First-principles data

formula, symmetry, method, result
copper iron fluoride CuFeF6, "Fm-3m, no. 225", r2SCAN+U, pressure coefficient of the band gap dE_g/dP 16.5 meV/GPa; calculated change in band gap per unit volumetric strain -1.90 eV; volume scaling exponent of the magnetic moment 0.11; hydrostatic bulk modulus 115 GPa
Ba2ScO3F, "P4/nmm, no. 129", DFT-r2SCAN, pressure coefficient of the band gap dE_g/dP 3.7 meV/GPa; calculated change in band gap per unit volumetric strain -0.34 eV; calculated volume deformation potential of the minimum direct band gap 0.34 eV; hydrostatic bulk modulus 91.3 GPa
barium vanadium fluoride BaVF6, "C2/m, no. 12", r2SCAN+U, pressure coefficient of the band gap dE_g/dP -8.5 meV/GPa; calculated change in band gap per unit volumetric strain 0.50 eV; calculated volume deformation potential of the minimum direct band gap 0.25 eV; volume scaling exponent of the magnetic moment 0.05; hydrostatic bulk modulus 59.1 GPa